Task: estimate the r2SCAN shifted to the HSE06 gap result for hexagonal Mg2ZnBN3 [P63/mmc, hexagonal].
Answer: n(0) 2.03, high-frequency relative permittivity 4.11, n(589 nm) 2.24, long-wavelength refractive-index anisotropy 0.060, birefringence Δn at 589 nm 0.174 and E_onset (direct absorption, α = 1/μm) 2.11 eV

Q: What does r2SCAN give for LaAu2Ge2 [P4/nmm]?
A: The lanthanum electric field gradient (Vzz) is 2.46 ×10²¹ V/m², the (Vxx − Vyy)/Vzz at the La site is 0.05, the La quadrupolar coupling constant CQ (absolute value) is 12.3 MHz and the highest pure quadrupole resonance frequency of lanthanum is 2.63 MHz.